First-principles data

compound  space group  functional  result
La3CuCo2O9  #165  r2SCAN+U  electron density-of-states effective mass 3.3 m₀; Nc at 300 K 1.5e+20 cm^-3; energy separation to the next conduction band of the same spin 0.31 eV; effective mass (holes) 3.7 m₀; hole DOS effective mass 7.9 m₀; valence-band effective DOS at 300 K 5.5e+20 cm^-3
K3Sn(HF2)F6  #15  r2SCAN  electron density-of-states effective mass 0.80 m₀; Nc at 300 K 1.8e+19 cm^-3; CB1–CB2 separation 0.89 eV; effective mass (holes) 16 m₀; hole DOS effective mass 16 m₀; valence-band effective DOS at 300 K 1.7e+21 cm^-3
Mn5O8  #166  r2SCAN+U  electron density-of-states effective mass 2.8 m₀; Nc at 300 K 1.2e+20 cm^-3; energy separation to the next conduction band of the same spin 0.04 eV; E_CBM(opposite spin) − E_CBM 0.57 eV; effective mass (holes) 1.4 m₀; hole DOS effective mass 2.0 m₀
Ba2V5O8(PO4)4  #8  r2SCAN+U  electron density-of-states effective mass 5.8 m₀; Nc at 300 K 3.5e+20 cm^-3; energy separation to the next conduction band of the same spin 0.00 eV; E_CBM(opposite spin) − E_CBM 0.07 eV; effective mass (holes) 4.3 m₀; hole DOS effective mass 4.3 m₀